{"compound": "In3AlO", "space_group": "Pm-3m, no. 221", "method": "mBEEF", "unit-cell volume [Å³]": 105.7, "number of formula units Z": 1}
{"compound": "monoclinic As2Se3", "space_group": "P21/c, no. 14", "method": "r²SCAN+D4", "unit-cell volume [Å³]": 531.6, "number of formula units Z": 4, "volume per atom [Å³]": 26.58}
{"compound": "MnCo3", "space_group": "Pm-3m, no. 221", "method": "r²SCAN+rVV10", "unit-cell volume (4 atoms) [Å³]": 46.30}
{"compound": "TaNF", "space_group": "Cc, no. 9", "method": "r²SCAN", "unit-cell volume [Å³]": 623.0, "number of atoms in the cell": 48}
{"compound": "Au2O3", "space_group": "Fdd2, no. 43", "method": "r²SCAN", "unit-cell volume [Å³]": 530.0, "number of formula units Z": 8}
{"compound": "LiBiWO6", "space_group": "Imma", "method": "GGA-PBEsol", "unit-cell volume (36 atoms) [Å³]": 570.9}
{"compound": "D03 Fe3Ga", "method": "HSE12s", "unit-cell volume [Å³]": 211.0, "number of formula units Z": 4}
{"compound": "SrMgAl2Ge2", "space_group": "P-3m1, no. 164", "method": "r²SCAN", "unit-cell volume [Å³]": 129.7, "number of atoms in the cell": 6}
{"compound": "BSbO4", "space_group": "I-4, no. 82", "method": "DFT-LDA", "unit-cell volume [Å³]": 151.4, "number of atoms in the cell": 12}
{"compound": "Sc3Se3S", "space_group": "C2/c, no. 15", "method": "r²SCAN+rVV10", "unit-cell volume (Z = 8) [Å³]": 1215}
{"compound": "TiNb4Se2S2", "space_group": "C2/m, no. 12", "method": "r²SCAN", "unit-cell volume [Å³]": 320.4, "number of atoms in the cell": 18, "volume per atom [Å³]": 17.80}
{"compound": "V2CrFe", "space_group": "Fm-3m, no. 225", "method": "BEEF-vdW", "unit-cell volume (Z = 4) [Å³]": 192.2, "volume per atom [Å³]": 12.01}
{"compound": "Cd3ZnSeTe3", "space_group": "R3m", "method": "r²SCAN", "unit-cell volume (hexagonal axes, 24 atoms) [Å³]": 765.2, "volume per atom [Å³]": 31.88}
{"compound": "CrIr2Rh", "space_group": "I-4m2", "method": "MACE-MPA-0 (machine-learned potential)", "unit-cell volume [Å³]": 111.3, "number of formula units Z": 2}
{"compound": "BaSr5S2Se4", "space_group": "C2/m", "method": "HISS", "unit-cell volume [Å³]": 730.4, "number of atoms in the cell": 24}
{"compound": "CuMn2V3(PO4)6", "space_group": "P1, no. 1", "method": "r²SCAN+U", "unit-cell volume (36 atoms) [Å³]": 434.5}
{"compound": "Ag2CuSiTe4", "space_group": "I-42m", "method": "GGA-PBEsol", "unit-cell volume (Z = 2) [Å³]": 444.7}
{"compound": "Hf2NbTiN4", "space_group": "Pmm2, no. 25", "method": "r²SCAN", "unit-cell volume (8 atoms) [Å³]": 87.48}
{"compound": "Sc2GaN3", "space_group": "P-3m1", "method": "PET-OMat-S (machine-learned potential)", "unit-cell volume [Å³]": 65.75, "number of atoms in the cell": 6}
{"compound": "Sr2CaZn6", "space_group": "P6/mmm, no. 191", "method": "r²SCAN", "unit-cell volume (9 atoms) [Å³]": 215.9}
{"compound": "Cs4AuSbCl10", "space_group": "Cmmm, no. 65", "method": "r²SCAN+rVV10", "unit-cell volume (32 atoms) [Å³]": 1084}
{"compound": "In4PbGe3Te4", "space_group": "Pm, no. 6", "method": "r²SCAN+D3(BJ)", "unit-cell volume [Å³]": 393.8, "number of formula units Z": 1}
{"compound": "TiAl", "space_group": "P4/nmm, no. 129", "method": "PET-OMat-S (machine-learned potential)", "unit-cell volume [Å³]": 66.49, "number of atoms in the cell": 4}
{"compound": "Al", "method": "r²SCAN+SOC", "unit-cell volume (4 atoms) [Å³]": 63.72}
{"compound": "DyOs2SiC", "space_group": "Cmcm, no. 63", "method": "r²SCAN", "unit-cell volume [Å³]": 302.2, "number of formula units Z": 4}
{"compound": "Eu2Ru5Ge9", "space_group": "I4/mmm, no. 139", "method": "PBE+U", "unit-cell volume (Z = 2) [Å³]": 546.6}
{"compound": "Hf2NiIrH2", "space_group": "P-1, no. 2", "method": "r²SCAN", "unit-cell volume [Å³]": 145.3, "number of atoms in the cell": 12}
{"compound": "Ti4Nb3Ga2", "space_group": "I4/mmm, no. 139", "method": "r²SCAN", "unit-cell volume (18 atoms) [Å³]": 301.5}
{"compound": "RbSb2", "space_group": "Fd-3m, no. 227", "method": "GGA-PBEsol", "unit-cell volume [Å³]": 777.5, "number of formula units Z": 8}
{"compound": "TiN", "space_group": "P63/mmc, no. 194", "method": "GGA-PBEsol", "unit-cell volume [Å³]": 38.51, "number of formula units Z": 2}
{"compound": "ordered CdS0.5Te0.5", "space_group": "P-4m2, no. 115", "method": "PET-MAD-S 1.6 (machine-learned potential)", "unit-cell volume [Å³]": 120.1, "number of atoms in the cell": 4}
{"compound": "spinel LiCo2O4", "method": "r²SCAN", "unit-cell volume [Å³]": 497.8, "number of atoms in the cell": 56}